Calculated properties

| Compound | Functional | Result |
|---|---|---|
| Ni2Al3 crystal | DFT-r2SCAN | relative formation volume -1.73 %; Δ_fH -309.5 kJ/mol; energy relative to competing phases -12.5 kJ/mol |
| Ni3Sn4 co-doped with Pt (1 of 9 Ni sites) and In (5 of 12 Sn sites) | DFT-r2SCAN | relative formation volume -10.4 %; Δ_fH -0.265 eV/atom; energy relative to competing phases 0.034 eV/atom |